| formula | symmetry | functional | a-axis hole mass mh,a [m0] | mh* (∥ c) [m0] | hole eff. mass (b direction) [m0] |
|---|---|---|---|---|---|
| AuI | Cmme | r2SCAN+rVV10 | 0.24 | 0.68 | 0.69 |